First-principles data

Rh2Pt [P-3m1], (0001) surface, 6.6 Å film | optB86b-vdW | electronic density of states near the Fermi level (within about 0.2 eV): 2.130 states/eV per atom
OsFeNi4 [Pmmm] | GGA-PBEsol | electronic density of states near the Fermi level (within about 0.2 eV): 0.909 states/eV per atom | spin polarisation of the electronic states near the Fermi level: 2.21 % | maximum atom-resolved spin moment: 2.703 Bohr magnetons
Cu2Zn3 [P-3m1] | HSE06 hybrid DFT | electronic density of states near the Fermi level (within about 0.2 eV): 0.309 states/eV per atom
BaAs2N [C2/m] | GGA-PBEsol | electronic density of states near the Fermi level (within about 0.2 eV): 0.115 states/eV per atom | shear modulus (VRH average): 20.30 GPa | VRH Young's modulus: 53.36 GPa | ν_VRH: 0.314 | speed of sound (longitudinal, polycrystalline): 3.663 km/s | v_t (polycrystal): 1.905 km/s
IrRh [Pmmn] | DFT-LDA | electronic density of states near the Fermi level (within about 0.2 eV): 1.088 states/eV per atom
SrPd2InSn(100) surface [P4/nmm], 4.7 Å thin film | vdW-DF-C09 | electronic density of states near the Fermi level (within about 0.2 eV): 0.556 states/eV per atom
Hf4AlC2As [P-6m2], constrained to the Hf4SnC2As lattice | HSE06 hybrid DFT | electronic density of states near the Fermi level (within about 0.2 eV): 0.347 states/eV per atom
CoNiP [P4/nmm], +3% biaxial strain in (100), no Poisson relaxation | OFR2 (remark: doubtful: the average over energy may be far from the value at the Fermi level itself, and can even change the other way) | electronic density of states near the Fermi level (within about 0.2 eV): 0.229 states/eV per atom
MgPdAuZn [F-43m] | HSEsol | electronic density of states near the Fermi level (within about 0.2 eV): 0.265 states/eV per atom | ⟨v_F⟩: 13.22 10⁵ m/s
MnP-type NiGe, biaxially strained by +2% in the (001) plane | r2SCAN meta-GGA | electronic density of states near the Fermi level (within about 0.2 eV): 0.265 states/eV per atom | average in-plane stress (tensile positive): 4.756 GPa
Ag3CuIn3(0001) surface [P6_3/mmc], 11.2 Å thin film | r2SCAN+D3(BJ)-ATM | electronic density of states near the Fermi level (within about 0.2 eV): 0.416 states/eV per atom
TaNb2Ti2N5 [P3m1] | r2SCAN meta-GGA | electronic density of states near the Fermi level (within about 0.2 eV): 0.487 states/eV per atom
Zr2InC [R3m] | r2SCAN meta-GGA | electronic density of states near the Fermi level (within about 0.2 eV): 0.261 states/eV per atom | ⟨v_F⟩: 5.974 10⁵ m/s
A15 Nb3Rh, [110] axis strained uniaxially by +1% | r2SCAN meta-GGA | electronic density of states near the Fermi level (within about 0.2 eV): 0.659 states/eV per atom | strain energy: 1.109 meV/atom | uniaxial stress (tension positive): 2.114 GPa
Pt2Au [Fd-3m] | HSE06 hybrid DFT (remark: doubtful) | electronic density of states near the Fermi level (within about 0.2 eV): 0.470 states/eV per atom
RhAu [I41/amd], on the lattice of RhPt | WC | electronic density of states near the Fermi level (within about 0.2 eV): 1.431 states/eV per atom | ⟨v_F⟩: 2.713 10⁵ m/s | spin polarisation of the electronic states near the Fermi level: 3.52 % | maximum atom-resolved spin moment: 0.541 Bohr magnetons
AuCu3-type UPb3 [Pm-3m] | GGA-PBEsol (remark: not the ground state) | electronic density of states near the Fermi level (within about 0.2 eV): 2.610 states/eV per atom | ⟨v_F⟩: 1.502 10⁵ m/s | spin polarisation of the electronic states near the Fermi level: 68.93 % | shear modulus (VRH average): 12.21 GPa | VRH Young's modulus: 34.45 GPa | c11: 67.28 GPa
Zn4Cu3 [I4/mmm] | HSE06 hybrid DFT | electronic density of states near the Fermi level (within about 0.2 eV): 0.197 states/eV per atom
TaMoSe2Te2 [P3m1], -0.8% biaxial strain in the (0001) plane | HSE06 hybrid DFT | electronic density of states near the Fermi level (within about 0.2 eV): 0.378 states/eV per atom
MoPd5 [P-62m] | GGA-PBEsol | electronic density of states near the Fermi level (within about 0.2 eV): 0.983 states/eV per atom | shear modulus (VRH average): 65.36 GPa | VRH Young's modulus: 179.1 GPa | c11: 341.2 GPa | c12: 184.6 GPa | c13: 155.2 GPa
Ta3B4 [Immm], sheared by +3% between the [100] and [001] axes | r2SCAN meta-GGA | electronic density of states near the Fermi level (within about 0.2 eV): 0.246 states/eV per atom | strain energy: 6.120 meV/atom | shear component of the stress tensor: 6.283 GPa
YCuSn [P6_3mc] | WC | electronic density of states near the Fermi level (within about 0.2 eV): 0.163 states/eV per atom
ordered HgS0.5Se0.5 [I4_1/amd] | revTPSS | electronic density of states near the Fermi level (within about 0.2 eV): 0.481 states/eV per atom
Mg6In2N [Fm-3m] | r2SCAN+SOC | electronic density of states near the Fermi level (within about 0.2 eV): 0.424 states/eV per atom